C₁₂H₂₂CoO₆ (P1̄)
functional: r2SCAN+rVV10 shifted to the HSE06 gap
refractive index at 589 nm in a direction 36° from the b axis: 1.50
principal refractive index at 589 nm (axis inclined 52° to c): 1.68
RI at 589 nm (vibration direction 43° from a): 1.73

Cs₂Ag₂SnTe₄ (Fmm2)
functional: r2SCAN+rVV10 shifted to the HSE06 gap
n (E ∥ a, λ = 589 nm): 3.94
n_b(589 nm): 3.08
refractive index along the c axis at 589 nm: 4.28

AgCuAl2O4 (P-6m2)
functional: r2SCAN shifted to the HSE06 gap
ordinary refractive index at 589 nm: 2.33
refractive index along the c axis at 589 nm: 2.12

K₂LiBe₂F₇ (P4̄2₁m)
functional: r2SCAN shifted to the HSE06 gap
ordinary refractive index at 589 nm: 1.34
refractive index along the c axis at 589 nm: 1.35

Na₂Cr₂AsSe₆ (C2/m)
functional: r2SCAN shifted to the HSE06 gap
refractive index n for 589 nm light polarised normal to (001): 2.97
n (E ∥ a, λ = 589 nm): 3.79
n_b(589 nm): 3.89

Rb₂MnP₂S₆ (P2₁/c)
functional: r2SCAN+rVV10 shifted to the HSE06 gap
refractive index (589 nm, nearly ⊥ ab plane): 2.05
n_b(589 nm): 2.12
RI at 589 nm (vibration direction 9° from a): 2.27

PbCeBr6 (R-3)
functional: r2SCAN+rVV10 shifted to the HSE06 gap
ordinary refractive index at 589 nm: 2.56
refractive index along the c axis at 589 nm: 2.65

LiBiAs₂O₇ (C2)
functional: r2SCAN shifted to the HSE06 gap with spin–orbit coupling
principal refractive index at 589 nm (axis inclined 14° to c): 1.97
n_b(589 nm): 2.00
RI at 589 nm (vibration direction 23° from a): 2.03

Nb₂TeO₈ (C2/m)
functional: r2SCAN shifted to the HSE06 gap
RI at 589 nm (vibration direction 34° from a): 1.97
n_b(589 nm): 2.01
principal refractive index at 589 nm (axis inclined 41° to c): 2.12

C₇H₁₄ClN₁₀O₆Sm (P1̄)
functional: r2SCAN+rVV10 shifted to the HSE06 gap
RI at 589 nm (vibration direction 32° from a): 1.59
principal refractive index at 589 nm (axis inclined 48° to c): 1.74
refractive index at 589 nm in a direction 40° from the b axis: 1.81

Mn₇(PO₄)₆ (P1̄)
functional: r2SCAN+U shifted to the HSE06 gap
refractive index at 589 nm in a direction 39° from the b axis: 1.81
RI at 589 nm (vibration direction 26° from a): 2.10
principal refractive index at 589 nm (axis inclined 20° to c): 2.43

Cs₂Na₂CeO₄ (C2/m)
functional: r2SCAN shifted to the HSE06 gap
principal refractive index at 589 nm (axis inclined 11° to c): 1.85
n_b(589 nm): 1.92
RI at 589 nm (vibration direction 31° from a): 1.93

Ag2Cr2SnS6 (C2/m)
functional: r2SCAN shifted to the HSE06 gap
refractive index n for 589 nm light polarised normal to (001): 2.79
refractive index n for 589 nm light polarised nearly perpendicular to (010): 2.94
RI at 589 nm (vibration direction 8° from a): 2.98

V₂O₂F₃ (Cc)
functional: r2SCAN+U shifted to the HSE06 gap
index of refraction at 589 nm approximately perpendicular to the bc-plane: 1.93
principal refractive index at 589 nm (axis inclined 6° to c): 3.26
n_b(589 nm): 3.92

BaAu₂SiSe₃S (P1)
functional: r2SCAN+rVV10 shifted to the HSE06 gap
principal refractive index at 589 nm (axis inclined 40° to c): 2.72
principal refractive index at 589 nm (axis inclined 55° to c): 2.86
RI at 589 nm (vibration direction 21° from a): 2.94

Cd₃BeS₄ (I4̄2m)
functional: r2SCAN shifted to the HSE06 gap
ordinary refractive index at 589 nm: 2.43
refractive index along the c axis at 589 nm: 2.41

In₂NpBr₈ (C2/m)
functional: r2SCAN+rVV10 shifted to the HSE06 gap
n_b(589 nm): 1.91
principal refractive index at 589 nm (axis inclined 25° to c): 2.03
RI at 589 nm (vibration direction 55° from a): 2.18

YBiCu₂O₂Se₂ (P4mm)
functional: r2SCAN shifted to the HSE06 gap
ordinary refractive index at 589 nm: 3.26
refractive index along the c axis at 589 nm: 3.29

K₂NbBr₂Cl₄ (C2/m)
functional: r2SCAN+rVV10 shifted to the HSE06 gap
RI at 589 nm (vibration direction 24° from a): 1.64
principal refractive index at 589 nm (axis inclined 10° to c): 1.76
n_b(589 nm): 1.81

ordered Sr₀.₅Ca₀.₅P (P6̄2m)
functional: r2SCAN+rVV10 shifted to the HSE06 gap
ordinary refractive index at 589 nm: 2.83
refractive index along the c axis at 589 nm: 3.68

C₁₆H₁₆ClNO₃S (P2₁)
functional: r2SCAN+rVV10 shifted to the HSE06 gap
RI at 589 nm (vibration direction 43° from a): 1.70
n_b(589 nm): 1.71
principal refractive index at 589 nm (axis inclined 29° to c): 1.89

HoPaN2Se (I4mm)
functional: r2SCAN shifted to the HSE06 gap
ordinary refractive index at 589 nm: 3.29
refractive index along the c axis at 589 nm: 2.92

K₂Mg(NH₂)₄ (P2₁/c)
functional: r2SCAN shifted to the HSE06 gap
n (E ∥ a, λ = 589 nm): 1.58
n_b(589 nm): 1.62
refractive index n for 589 nm light polarised normal to (001): 1.63

Rb2Ag2SeS (Amm2)
functional: r2SCAN+rVV10 shifted to the HSE06 gap
n (E ∥ a, λ = 589 nm): 2.46
n_b(589 nm): 1.89
refractive index along the c axis at 589 nm: 2.26

rhombohedral CrCl₃ (R3̄)
functional: r2SCAN+U+rVV10 shifted to the HSE06 gap
ordinary refractive index at 589 nm: 2.09
refractive index along the c axis at 589 nm: 2.00
experiment: CrCl3 (C2/m): refractive index = 2 (at 589 nm, only one index listed); CrCl3 (phase not stated): refractive index = 2 (at 589 nm)

AgHg2PaBr6 (P-3m1)
functional: r2SCAN+rVV10 shifted to the HSE06 gap
ordinary refractive index at 589 nm: 2.36
refractive index along the c axis at 589 nm: 2.43

Ba2MnScS5 (Cmc21)
functional: r2SCAN+rVV10 shifted to the HSE06 gap
n (E ∥ a, λ = 589 nm): 1.81
n_b(589 nm): 2.34
refractive index along the c axis at 589 nm: 2.47

InAsO₄ (Pnma)
functional: r2SCAN shifted to the HSE06 gap
n (E ∥ a, λ = 589 nm): 1.81
n_b(589 nm): 1.85
refractive index along the c axis at 589 nm: 1.81

Ra₂SrS₃ (P3̄m1)
functional: r2SCAN+rVV10 shifted to the HSE06 gap
ordinary refractive index at 589 nm: 2.17
refractive index along the c axis at 589 nm: 2.18

namansilite (NaMnSi₂O₆)
functional: r2SCAN+U shifted to the HSE06 gap
refractive index (589 nm, nearly ⊥ ab plane): 1.69
RI at 589 nm (vibration direction 8° from a): 1.84
n_b(589 nm): 1.84
experiment: refractive index = 1.795 (namansilite (pyroxene), at 589 nm, middle principal value, natural mineral)

K₃Sb₇O₉S₃ (P6₃)
functional: r2SCAN shifted to the HSE06 gap
ordinary refractive index at 589 nm: 2.39
refractive index along the c axis at 589 nm: 2.35

K₂EuP₄O₁₂ (I4̄)
functional: r2SCAN shifted to the HSE06 gap
ordinary refractive index at 589 nm: 1.56
refractive index along the c axis at 589 nm: 1.57